Calculated properties

r2SCAN+rVV10 run on GaSbSe₃ (P2₁/c), spin-paired calculation finished: ΔEf = -0.38 eV atom⁻¹
HSE06+D3(BJ) run on Sr₂TeCl₂ (P3̄m1) finished: ΔEf = -2.48 eV atom⁻¹
SCAN+rVV10 run on CdAl₄Sb₄Te (R3m) (remark: doubtful: it includes the strain energy of another functional's geometry) finished: ΔEf = -0.23 eV atom⁻¹
DFT-r2SCAN run on Zr₂Cr₄Co₃C₃ (C2/c) finished: ΔEf = -0.21 eV atom⁻¹
DFT-r2SCAN run on VRu4Si3 (Im-3m) finished: ΔEf = -0.64 eV atom⁻¹
PBEsol+SOC run on PtAlGe (F-43m) finished: ΔEf = -0.65 eV atom⁻¹
r2SCAN+U run on Rb₄UBr₇ (C2/m) finished: ΔEf = -1.87 eV atom⁻¹
r2SCAN+rVV10 run on C₉H₁₀AgClN₆O₄ (P1̄) finished: ΔEf = -0.01 eV atom⁻¹